DFT results

Experimentally, GaN (hexagonal, P63mc) has a hole mass of 0.6 m_e (298 K). With r²SCAN+rVV10, we obtain for GaN (P4/nmm, #129) a splitting between the lowest and next conduction bands at the conduction band minimum of 0.48 eV, a smallest separation ΔE_min to the next band for near-edge hole states of 0.81 eV, an effective hole mass mh* along the direction of smallest mass of 0.87 mₑ, a mh* along the heaviest direction of 1.44 mₑ, an absolute VBM offset between spin channels of 0.00 eV and an energy separation to the next band at the valence band maximum of 1.02 eV.